At the DFT-r2SCAN level, lead scandium oxide (Pb₂Sc₂O₅) [Pbam] (at 6 GPa) shows a mean atomic volume of 14 Å³/atom. At the DFT-r2SCAN level, crystalline V₃MoC₄/a-Al₂O₃, with 2 interfacial O atoms per nm² (remark: a learned potential made the glass) shows a vacuum work function of the separated metal slab of 5.331 eV and an unrelaxed W_sep of 1.673 J/m2. According to r2SCAN+rVV10 shifted to the HSE06 gap, PaI₂Br₂ [Pbam] has a theoretical energy difference ΔE (absorption onset minus band gap) of 0.14 eV, a direct optical absorption onset E_onset at 10 μm⁻¹ of 2.38 eV, a direct-transition absorption coefficient α(589 nm) of 0.00 per μm and a limiting efficiency of a 0.5-micrometre-thick solar cell based on the direct absorption spectrum of 12.7 %. According to r2SCAN+rVV10, C₅H₄N₂O₃S₂ [P1̄] has a me* at 19° from the (010) plane normal of 1.6 m_e, an electron effective mass at 13° from [101̄] of 1.9 m_e and an electron effective mass at 26° from [11̄1] of 5.1 m_e.